Formula; Symmetry; Functional; Result
AuAg5; Pm; PET-OMAD-S (machine-learned potential); "unit cell volume (6 atoms) 100.0 Å³; volume per atom 16.67 Å³"
CsLiTiF6; P312; HSE06 hybrid DFT; unit cell volume (9 atoms) 157.8 Å³